DFT results

- FeSi-type ZrSb: HSE03 compression modulus 114 GPa
- cubic Ca2AuBi (Fm-3m): DFT (r2SCAN) cell volume per atom 27.2 Å³ per atom